1. ScIn2GaN4 [Pmm2]: MS-PBEl cell volume 94.41 Å³, number of formula units Z 1
2. Cd2In3MnS8 [R-3m]: r²SCAN cell volume (hexagonal axes, 42 atoms) 944.8 Å³
3. GeSi2C3 [Imm2]: GGA-PBE cell volume (Z = 2) 135.7 Å³
4. HfTa3Nb4 [P4/mmm]: PET-OMat-S (machine-learned potential) cell volume 149.5 Å³, number of formula units Z 1
5. chalcopyrite CdSiAs2: r²SCAN cell volume (16 atoms) 382.7 Å³
6. KRbNa2S2 [P4mm]: GGA-PBEsol cell volume 157.7 Å³, number of atoms in the cell 6
7. Ni3RhPt2 [P3m1]: MACE-MPA-0 (machine-learned potential) cell volume (Z = 1) 80.26 Å³
8. TiNiCuSi2 [I-4m2]: HSE cell volume 129.9 Å³, number of atoms in the cell 10, volume per atom 12.99 Å³